crystal; space group; method; volume [Å³/atom]
CuPbPr; P63/mmc, hexagonal; r2SCAN meta-GGA; 25